CdTe was studied in PET-OMat-S (machine-learned potential), where its volume of the conventional unit cell (8 atoms) equals 291.1 Å³. CaAlSnN3 in Cm, monoclinic was studied in HSE, where its volume of the conventional unit cell (Z = 4) equals 338.2 Å³ and its volume per atom equals 14.09 Å³.